Calculated properties

r²SCAN shifted to the HSE06 gap run on SnCr2Na2Se6 (space group C2/m) finished: calculated absorption onset relative to the band gap = 0.35 eV, direct absorption edge (α = 10 μm⁻¹) = 2.18 eV, optical absorption coefficient for vertical transitions at a wavelength of 589 nm = 2.1 per μm, ideal solar cell efficiency for a 0.5 μm thick absorber with direct absorption only = 18.3 %
r²SCAN+rVV10 shifted to the HSE06 gap run on La3ScSe6 (space group Pnnm) finished: calculated absorption onset relative to the band gap = 0.76 eV, direct absorption edge (α = 10 μm⁻¹) = 2.74 eV, optical absorption coefficient for vertical transitions at a wavelength of 589 nm = 2.0 per μm, ideal solar cell efficiency for a 0.5 μm thick absorber with direct absorption only = 14.0 %
r²SCAN+rVV10 shifted to the HSE06 gap run on AlAuTe2 (space group I-42m) finished: calculated absorption onset relative to the band gap = 0.57 eV, direct absorption edge (α = 10 μm⁻¹) = 2.69 eV, optical absorption coefficient for vertical transitions at a wavelength of 589 nm = 0.060 per μm, ideal solar cell efficiency for a 0.5 μm thick absorber with direct absorption only = 11.3 %
r²SCAN+rVV10 shifted to the HSE06 gap run on C15H9N (space group Fdd2) finished: calculated absorption onset relative to the band gap = 0.46 eV, direct absorption edge (α = 10 μm⁻¹) = 3.41 eV, optical absorption coefficient for vertical transitions at a wavelength of 589 nm = 0.00 per μm
r²SCAN+rVV10 shifted to the HSE06 gap run on MnSbO2At (space group P21/m) finished: calculated absorption onset relative to the band gap = 0.56 eV, direct absorption edge (α = 10 μm⁻¹) = 3.06 eV, optical absorption coefficient for vertical transitions at a wavelength of 589 nm = 0.00 per μm, ideal solar cell efficiency for a 0.5 μm thick absorber with direct absorption only = 8.8 %
r²SCAN+rVV10 shifted to the HSE06 gap run on PaSc2K2S6 (space group C2/m) finished: calculated absorption onset relative to the band gap = 0.02 eV, direct absorption edge (α = 10 μm⁻¹) = 1.83 eV, optical absorption coefficient for vertical transitions at a wavelength of 589 nm = 2.8 per μm, ideal solar cell efficiency for a 0.5 μm thick absorber with direct absorption only = 25.9 %
r²SCAN shifted to the HSE06 gap run on TiCr2Ag2Se6 (space group P-31m) finished: calculated absorption onset relative to the band gap = 0.33 eV, direct absorption edge (α = 10 μm⁻¹) = 1.45 eV, optical absorption coefficient for vertical transitions at a wavelength of 589 nm = 38 per μm, ideal solar cell efficiency for a 0.5 μm thick absorber with direct absorption only = 22.9 %
r²SCAN shifted to the HSE06 gap run on CaY2BiO6 (space group R3) finished: calculated absorption onset relative to the band gap = 0.05 eV, direct absorption edge (α = 10 μm⁻¹) = 1.34 eV, optical absorption coefficient for vertical transitions at a wavelength of 589 nm = 0.00 per μm, ideal solar cell efficiency for a 0.5 μm thick absorber with direct absorption only = 8.2 %
r²SCAN+rVV10 shifted to the HSE06 gap run on orthorhombic I (space group Cmce) finished: calculated absorption onset relative to the band gap = 0.44 eV, direct absorption edge (α = 10 μm⁻¹) = 2.16 eV, optical absorption coefficient for vertical transitions at a wavelength of 589 nm = 0.80 per μm, ideal solar cell efficiency for a 0.5 μm thick absorber with direct absorption only = 15.6 %
r²SCAN+U shifted to the HSE06 gap run on CoCuTeO6 (space group Pc) finished: calculated absorption onset relative to the band gap = 0.26 eV, direct absorption edge (α = 10 μm⁻¹) = 2.44 eV, optical absorption coefficient for vertical transitions at a wavelength of 589 nm = 0.00 per μm, ideal solar cell efficiency for a 0.5 μm thick absorber with direct absorption only = 15.3 %
r²SCAN+U+rVV10 shifted to the HSE06 gap run on Cr3TeI6Cl (space group P3m1) finished: calculated absorption onset relative to the band gap = 0.21 eV, direct absorption edge (α = 10 μm⁻¹) = 2.03 eV, optical absorption coefficient for vertical transitions at a wavelength of 589 nm = 16 per μm, ideal solar cell efficiency for a 0.5 μm thick absorber with direct absorption only = 22.4 %
r²SCAN+rVV10 shifted to the HSE06 gap run on PdTeSe3 (space group P-1) finished: calculated absorption onset relative to the band gap = 0.32 eV, direct absorption edge (α = 10 μm⁻¹) = 1.09 eV, optical absorption coefficient for vertical transitions at a wavelength of 589 nm = 45 per μm, ideal solar cell efficiency for a 0.5 μm thick absorber with direct absorption only = 15.4 %
r²SCAN+U shifted to the HSE06 gap run on NbCo3O8 (space group P1) finished: calculated absorption onset relative to the band gap = 0.06 eV, direct absorption edge (α = 10 μm⁻¹) = 2.64 eV, optical absorption coefficient for vertical transitions at a wavelength of 589 nm = 0.00 per μm, ideal solar cell efficiency for a 0.5 μm thick absorber with direct absorption only = 15.6 %
r²SCAN shifted to the HSE06 gap run on Tc2Ra3O7 (space group I4/mmm) finished: calculated absorption onset relative to the band gap = 0.50 eV, direct absorption edge (α = 10 μm⁻¹) = 3.29 eV, optical absorption coefficient for vertical transitions at a wavelength of 589 nm = 0.00 per μm, ideal solar cell efficiency for a 0.5 μm thick absorber with direct absorption only = 2.8 %
r²SCAN shifted to the HSE06 gap run on PtCuNaO4 (space group Imma) finished: calculated absorption onset relative to the band gap = 0.06 eV, direct absorption edge (α = 10 μm⁻¹) = 2.67 eV, optical absorption coefficient for vertical transitions at a wavelength of 589 nm = 1.7 per μm, ideal solar cell efficiency for a 0.5 μm thick absorber with direct absorption only = 18.5 %
r²SCAN+rVV10 shifted to the HSE06 gap run on CdSe (space group R3m) finished: calculated absorption onset relative to the band gap = 0.03 eV, direct absorption edge (α = 10 μm⁻¹) = 2.99 eV, optical absorption coefficient for vertical transitions at a wavelength of 589 nm = 5.4 per μm, ideal solar cell efficiency for a 0.5 μm thick absorber with direct absorption only = 29.6 %
r²SCAN+rVV10 shifted to the HSE06 gap run on C25H20N2O8 (space group P1) finished: calculated absorption onset relative to the band gap = 0.40 eV, direct absorption edge (α = 10 μm⁻¹) = 3.91 eV, optical absorption coefficient for vertical transitions at a wavelength of 589 nm = 0.00 per μm, ideal solar cell efficiency for a 0.5 μm thick absorber with direct absorption only = 3.0 %
r²SCAN+rVV10 shifted to the HSE06 gap run on C10H9Cl2N3O5 (space group P-1) finished: calculated absorption onset relative to the band gap = 0.01 eV, direct absorption edge (α = 10 μm⁻¹) = 3.20 eV, optical absorption coefficient for vertical transitions at a wavelength of 589 nm = 7.1 per μm, ideal solar cell efficiency for a 0.5 μm thick absorber with direct absorption only = 15.0 %
r²SCAN shifted to the HSE06 gap run on ScAm2NbO7 (space group Imma) finished: calculated absorption onset relative to the band gap = 0.21 eV, direct absorption edge (α = 10 μm⁻¹) = 3.02 eV, optical absorption coefficient for vertical transitions at a wavelength of 589 nm = 0.00 per μm, ideal solar cell efficiency for a 0.5 μm thick absorber with direct absorption only = 8.0 %
r²SCAN shifted to the HSE06 gap run on AgAsSeO6 (space group P312) finished: calculated absorption onset relative to the band gap = 0.79 eV, direct absorption edge (α = 10 μm⁻¹) = 3.61 eV, optical absorption coefficient for vertical transitions at a wavelength of 589 nm = 0.00 per μm, ideal solar cell efficiency for a 0.5 μm thick absorber with direct absorption only = 4.6 %
r²SCAN shifted to the HSE06 gap run on PdZnBi2O6 (space group R3) finished: calculated absorption onset relative to the band gap = 0.19 eV, direct absorption edge (α = 10 μm⁻¹) = 2.46 eV, optical absorption coefficient for vertical transitions at a wavelength of 589 nm = 1.8 per μm, ideal solar cell efficiency for a 0.5 μm thick absorber with direct absorption only = 20.2 %
r²SCAN shifted to the HSE06 gap run on PdBa2TeO6 (space group C2/m) finished: calculated absorption onset relative to the band gap = 0.20 eV, direct absorption edge (α = 10 μm⁻¹) = 3.68 eV, optical absorption coefficient for vertical transitions at a wavelength of 589 nm = 0.00 per μm, ideal solar cell efficiency for a 0.5 μm thick absorber with direct absorption only = 9.2 %
r²SCAN+rVV10 shifted to the HSE06 gap run on AuI (space group P42/ncm) finished: calculated absorption onset relative to the band gap = 0.53 eV, direct absorption edge (α = 10 μm⁻¹) = 3.27 eV, optical absorption coefficient for vertical transitions at a wavelength of 589 nm = 0.00 per μm, ideal solar cell efficiency for a 0.5 μm thick absorber with direct absorption only = 6.6 %
r²SCAN+rVV10 shifted to the HSE06 gap run on RuAg2Br4F2 (space group C2/m) finished: calculated absorption onset relative to the band gap = 0.05 eV, direct absorption edge (α = 10 μm⁻¹) = 2.36 eV, optical absorption coefficient for vertical transitions at a wavelength of 589 nm = 0.61 per μm, ideal solar cell efficiency for a 0.5 μm thick absorber with direct absorption only = 20.0 %
r²SCAN shifted to the HSE06 gap run on Pu3PtK2O12 (space group P1) finished: calculated absorption onset relative to the band gap = 0.14 eV, direct absorption edge (α = 10 μm⁻¹) = 2.68 eV, optical absorption coefficient for vertical transitions at a wavelength of 589 nm = 0.00 per μm, ideal solar cell efficiency for a 0.5 μm thick absorber with direct absorption only = 16.0 %
r²SCAN+rVV10 shifted to the HSE06 gap run on ordered Sn0.5Ge0.5S (space group Pm) finished: calculated absorption onset relative to the band gap = 0.72 eV, direct absorption edge (α = 10 μm⁻¹) = 1.96 eV, optical absorption coefficient for vertical transitions at a wavelength of 589 nm = 15 per μm, ideal solar cell efficiency for a 0.5 μm thick absorber with direct absorption only = 6.8 %
r²SCAN+rVV10 shifted to the HSE06 gap run on SrTbAuTe3 (space group Cmcm) (remark: 4f levels left out) finished: calculated absorption onset relative to the band gap = 0.37 eV, direct absorption edge (α = 10 μm⁻¹) = 2.62 eV, optical absorption coefficient for vertical transitions at a wavelength of 589 nm = 5.0 per μm, ideal solar cell efficiency for a 0.5 μm thick absorber with direct absorption only = 21.5 %
r²SCAN+rVV10 shifted to the HSE06 gap run on Rb8CmO6 (space group P-1) finished: calculated absorption onset relative to the band gap = 0.07 eV, direct absorption edge (α = 10 μm⁻¹) = 3.48 eV, optical absorption coefficient for vertical transitions at a wavelength of 589 nm = 0.012 per μm, ideal solar cell efficiency for a 0.5 μm thick absorber with direct absorption only = 19.5 %
r²SCAN+rVV10 shifted to the HSE06 gap run on SbPoCl (space group P63mc) finished: calculated absorption onset relative to the band gap = 0.68 eV, direct absorption edge (α = 10 μm⁻¹) = 2.10 eV, optical absorption coefficient for vertical transitions at a wavelength of 589 nm = 10 per μm, ideal solar cell efficiency for a 0.5 μm thick absorber with direct absorption only = 17.3 %
r²SCAN+rVV10 shifted to the HSE06 gap run on YHoRb2Se4 (space group P2/m) (remark: 4f levels left out) finished: calculated absorption onset relative to the band gap = 0.79 eV, direct absorption edge (α = 10 μm⁻¹) = 3.59 eV, optical absorption coefficient for vertical transitions at a wavelength of 589 nm = 0.00 per μm, ideal solar cell efficiency for a 0.5 μm thick absorber with direct absorption only = 0.9 %
r²SCAN+U+rVV10 shifted to the HSE06 gap run on HgWCl4 (space group P-1) finished: calculated absorption onset relative to the band gap = 0.05 eV, direct absorption edge (α = 10 μm⁻¹) = 2.48 eV, optical absorption coefficient for vertical transitions at a wavelength of 589 nm = 0.00 per μm, ideal solar cell efficiency for a 0.5 μm thick absorber with direct absorption only = 15.7 %
r²SCAN shifted to the HSE06 gap run on monoclinic NaSbS2 finished: calculated absorption onset relative to the band gap = 0.31 eV, direct absorption edge (α = 10 μm⁻¹) = 2.55 eV, optical absorption coefficient for vertical transitions at a wavelength of 589 nm = 2.9 per μm, ideal solar cell efficiency for a 0.5 μm thick absorber with direct absorption only = 21.6 %